Simulation summary

LaHfBiO6 (P312)
functional: DFT-r2SCAN
unit cell volume (Z = 1): 136.3 Å³

ArFe2F6 (Fd-3m)
functional: r²SCAN+rVV10
unit cell volume: 1096 Å³
number of formula units Z: 8

TiSiO4 (I-4)
functional: MACE-MPA-0+D3(BJ) (machine-learned potential)
unit cell volume: 213.9 Å³
number of formula units Z: 2
volume per atom: 17.82 Å³

Na2B2ZrO6 (R-3m)
functional: optB88-vdW
unit cell volume (hexagonal axes): 387.0 Å³
number of atoms in the cell: 33
volume per atom: 11.73 Å³

K2Ba4C12H7 (P-3m1)
functional: r²SCAN+rVV10
unit cell volume: 376.0 Å³
number of atoms in the cell: 25

Y2Ni3TlGe4 (P-4m2)
functional: r²SCAN+rVV10
unit cell volume: 171.9 Å³
number of atoms in the cell: 10
volume per atom: 17.19 Å³

intermetallic Ti3Pd5 (P4/mmm)
functional: DFT-PBEsol
unit cell volume (Z = 1): 120.3 Å³
volume per atom: 15.04 Å³

rutile MnF2
functional: DFT-PBE
unit cell volume (Z = 2): 80.94 Å³

intermetallic La8Co (Fm-3m)
functional: DFT-r2SCAN
unit cell volume (Z = 4): 1302 Å³

BaBeAsH (P4/nmm)
functional: DFT-r2SCAN
unit cell volume: 154.6 Å³
number of formula units Z: 2
volume per atom: 19.32 Å³

TaN (tantalum nitride) (P63/mmc)
functional: DFT-PBEsol
unit cell volume: 41.74 Å³
number of atoms in the cell: 4

CsSnI3 (cesium tin iodide) (I4/mcm)
functional: DFT (LDA)
unit cell volume: 872.3 Å³
number of atoms in the cell: 20

intermetallic NbWCo6 (P-6m2)
functional: DFT-PBEsol
unit cell volume: 90.22 Å³
number of formula units Z: 1

Ta7BiP (tantalum bismuth phosphide) (P4/nmm)
functional: r²SCAN+rVV10
unit cell volume (Z = 2): 333.9 Å³

intermetallic HoPd4Au2Pb (I4/mmm)
functional: vdW-DF3-opt2
unit cell volume (16 atoms): 282.1 Å³

BaSrHfZrO6 (Pmmm)
functional: DFT-PBEsol
unit cell volume (10 atoms): 142.3 Å³
volume per atom: 14.23 Å³

NaZr2F8 (C2/m)
functional: DFT-r2SCAN
unit cell volume: 260.7 Å³
number of atoms in the cell: 22

Ni5GaP (P4/mmm)
functional: HSEsol
unit cell volume (Z = 1): 76.34 Å³

AuSb (Cmcm)
functional: vdW-DF
remark: doubtful: it relaxed to a cell whose proportions differ from the given one's by over 8%
unit cell volume: 212.6 Å³
number of formula units Z: 4

Be4FeSi (beryllium iron silicide) (F-43m)
functional: DFT-r2SCAN
unit cell volume: 196.4 Å³
number of atoms in the cell: 24

MgBeSi2P4 (I-4)
functional: DFT-r2SCAN
unit cell volume: 300.2 Å³
number of atoms in the cell: 16
volume per atom: 18.76 Å³

intermetallic SrCu2Sn2Bi4 (P21/m)
functional: DFT-r2SCAN
unit cell volume (Z = 8): 2015 Å³

Li2CaAsP (Cm)
functional: PET-OMat-S (machine-learned potential)
unit cell volume (Z = 6): 545.0 Å³
volume per atom: 18.17 Å³

antiperovskite Lu3InN (Pm-3m)
functional: DFT-r2SCAN
unit cell volume (5 atoms): 101.8 Å³

NbW7 (P4/mmm)
functional: DFT-r2SCAN
unit cell volume (8 atoms): 128.9 Å³

TiSi3O8 (C2)
functional: MACE-MPA-0+D3(BJ) (machine-learned potential)
unit cell volume: 386.3 Å³
number of formula units Z: 2

C4F6 (R-3m)
functional: HSE06+D3
unit cell volume (hexagonal axes): 417.5 Å³
number of formula units Z: 3

InGaPAs (P3m1)
functional: PET-MAD-S 1.6 (machine-learned potential)
unit cell volume: 194.3 Å³
number of formula units Z: 2

InGaS3 (indium gallium sulfide) (Cmc21)
functional: optB86b-vdW
unit cell volume: 450.4 Å³
number of atoms in the cell: 20
volume per atom: 22.52 Å³

KCl3 (potassium chloride) (P-1)
functional: DFT-HSE06
unit cell volume: 276.2 Å³
number of formula units Z: 2
volume per atom: 34.53 Å³

Rb2Cr2GeSe6 (C2/m)
functional: r²SCAN+rVV10
unit cell volume: 573.5 Å³
number of formula units Z: 2
volume per atom: 26.07 Å³

Nb3Zr3VBi2 (P-62m)
functional: DFT-PBEsol
unit cell volume: 182.8 Å³
number of atoms in the cell: 9
volume per atom: 20.31 Å³